Simulation summary

| Formula | Symmetry | Theory | Result |
|---|---|---|---|
| triclinic C12H8CuMo3N4O11 | P-1 | r2SCAN+rVV10 | average volume of copper atoms by Bader partitioning 9.1 Å^3; average volume of molybdenum atoms by Bader partitioning 10.0 Å^3; average volume of carbon atoms by Bader partitioning 9.1 Å^3; average volume of oxygen atoms by Bader partitioning 16.0 Å^3; average volume of nitrogen atoms by Bader partitioning 12.0 Å^3; average volume of hydrogen atoms by Bader partitioning 5.7 Å^3 |
| FrFe2Br8 | C2/m | r2SCAN+U+rVV10 | average volume of francium atoms by Bader partitioning 41.9 Å^3; average volume of iron atoms by Bader partitioning 12.0 Å^3; average volume of bromine atoms by Bader partitioning 39.1 Å^3 |
| orthorhombic Mn3Sr4O10 | Cmce | r2SCAN+U | average volume of strontium atoms by Bader partitioning 16.1 Å^3; average volume of manganese atoms by Bader partitioning 6.5 Å^3; average volume of oxygen atoms by Bader partitioning 13.0 Å^3 |
| monoclinic AuY4Te2Se | P2/m | r2SCAN+rVV10 | average volume of yttrium atoms by Bader partitioning 16.5 Å^3; average volume of gold atoms by Bader partitioning 37.6 Å^3; average volume of tellurium atoms by Bader partitioning 40.1 Å^3; average volume of selenium atoms by Bader partitioning 32.8 Å^3 |